First-principles data

1. Fe5Si2B (space group I4/mcm): r2SCAN calculated density 6.85 g/cm^3
2. ordered BiTe0.5S2.5 (space group #63), conduction electrons: HSE06 + SOC thermoelectric power (TEP) at 900 K with doping of 1e+18 per cubic centimetre -274 μV K⁻¹, thermoelectric power (TEP) at 900 K with doping of 1e+19 per cubic centimetre -332 μV K⁻¹, thermoelectric power (TEP) at 900 K with doping of 1e+20 per cubic centimetre -179 μV K⁻¹, thermoelectric power (TEP) at 900 K with doping of 1e+21 per cubic centimetre -28 μV K⁻¹